| Compound | Symmetry | Functional | Result |
|---|---|---|---|
| La4NpS5 | I4/m | r2SCAN | conventional cell volume (Z = 2) 499.6 Å³ |
| Cs2Sn2Cl3Br3 | P-4m2 | PBEsol | conventional cell volume (10 atoms) 358.7 Å³; volume per atom 35.87 Å³ |
| FeSb2 | Pnnm | PET-OMat-S (machine-learned potential) | conventional cell volume 122.6 Å³; number of atoms in the cell 6; volume per atom 20.44 Å³ |
| Na2La(CO3)(PO4) | P21/m | r2SCAN | conventional cell volume (24 atoms) 347.0 Å³ |